First-principles data

## RbSrH2F (P4/mmm), on the lattice of RbCaH2F
HSE06+BSE results
lowest direct exciton binding energy: 0.695 eV
E_opt (first bright exciton): 2.781 eV
589 nm refractive index with excitonic contributions included: 1.915

## P-doped TiSi(010)/Si(110) interface (P on Si site), 1.59×10¹⁴ per cm²
HSE06 results
remark: the contact is strongly strained; an idealized interface; the same calculation in r2SCAN failed its lab check
substitutional impurity energy in the bulk of the silicon, referenced to the principal interfacial site: 1.14 eV
dopant energy on the Si lattice site in the third Si atomic layer from the interface, relative to the primary interface site: 0.82 eV
energy at the Si site in the second atomic layer of TiSi relative to the main interface site: -0.01 eV
ΔE vs. main interface site (Si site, 3rd atomic layer of TiSi): 0.00 eV
ΔE (substituting for Si in bulk TiSi, relative to the main interface site): 0.12 eV

## RhPd2Zn5 (I4/mmm)
r²SCAN results
Bader volume averaged over Rh sites: 18.1 Å^3
Bader volume averaged over Pd sites: 16.1 Å^3
Bader volume averaged over Zn sites: 12.0 Å^3

## BaIr4Si4 (I4/m)
r²SCAN results
second-order elastic constant C11: 228 GPa
second-order elastic constant C12: 135 GPa
second-order elastic constant C13: 135 GPa
second-order elastic constant C33: 257 GPa
second-order elastic constant C44: 68.2 GPa
second-order elastic constant C66: 77.6 GPa

## LaYSe2 (R-3m)
r²SCAN+rVV10 results
second-order elastic constant C11: 129 GPa
second-order elastic constant C12: 40.0 GPa
second-order elastic constant C13: 72.6 GPa
second-order elastic constant C33: 102 GPa
second-order elastic constant C44: 66.4 GPa
second-order elastic constant C14: 33.3 GPa

## Ca3InP3 (Pnma), Mg on In's site
r²SCAN with HSE06 band edges results
(0/1−) level relative to the valence band maximum: 0.02 eV
(0/1−) level's depth below the conduction band minimum: 1.66 eV

## Ba7BiCu4Ir4O24 (P-4)
r²SCAN+U results
atomic volume: 13.4 Å^3/atom

## C14 ScFe2
PBE results
spin magnetic moment μ_S on the iron atom: 1.71 μB